First-principles data

HSE gives RaCe2Mn2O7 (I4/mmm) a theoretical bandgap Eg for a single spin orientation of 4.36 eV.
HSE gives TlV2WO8 (C2/m, monoclinic) a theoretical bandgap Eg for a single spin orientation of 3.54 eV.
HSE gives Ag6(AsF6)F6 (R-3, rhombohedral) a theoretical bandgap Eg for a single spin orientation of 2.88 eV.
HSE predicts that NiFe(BO3)2 (R-3, rhombohedral) has a theoretical bandgap Eg for a single spin orientation of 3.42 eV.
HSE gives Eu3NbN4 (Fmm2, orthorhombic) a theoretical bandgap Eg for a single spin orientation of 2.98 eV.
HSE predicts that BaLa3Mn4O12 (Pmm2, orthorhombic) has a theoretical bandgap Eg for a single spin orientation of 4.73 eV.
HSE gives CsCu2PtCl8 (R-3, rhombohedral) a theoretical bandgap Eg for a single spin orientation of 2.52 eV.
HSE predicts that PuCl2 (P-3m1, trigonal) has a theoretical bandgap Eg for a single spin orientation of 5.81 eV.
HSE gives Pu2Ti2O5Te2 (I4/mmm) a theoretical bandgap Eg for a single spin orientation of 0.40 eV.
HSE gives Li3Mn2Br8 (C2/m, monoclinic) a theoretical bandgap Eg for a single spin orientation of 5.27 eV.
HSE predicts that AmTaN3 (Pnma, orthorhombic) has a theoretical bandgap Eg for a single spin orientation of 1.85 eV.
HSE predicts that AgMnCr4S8 (F-43m, cubic) has a theoretical bandgap Eg for a single spin orientation of 2.73 eV.
HSE gives spinel Ni2CoO4 (Fd-3m, cubic) a theoretical bandgap Eg for a single spin orientation of 5.28 eV.
HSE gives Ba2UBe2As4 (C2/m) a theoretical bandgap Eg for a single spin orientation of 0.85 eV.
HSE predicts that In4CrCl7 (C2/m, monoclinic) has a theoretical bandgap Eg for a single spin orientation of 2.00 eV.
HSE gives RbMn4O8 (C2/m, monoclinic) a theoretical bandgap Eg for a single spin orientation of 4.32 eV.